Within r2SCAN, LiMnSc4S8 (Cm) is found to have a formation energy per atom of -1.84 eV atom⁻¹.

Hf2PtNi (Amm2) was studied in MS0 (remark: doubtful: it includes the strain energy of another functional's geometry), where its formation energy per atom equals -0.86 eV atom⁻¹.

Within HSE06+D3, zinc blende MgS is found to have a formation energy per atom of -1.60 eV atom⁻¹. In the lab, MgS (Fm-3m) shows a formation enthalpy of -346 kJ/mol (298.15 K).

NiPd7Al8 (Cm) was studied in PBEsol, where its formation energy per atom equals -0.68 eV atom⁻¹.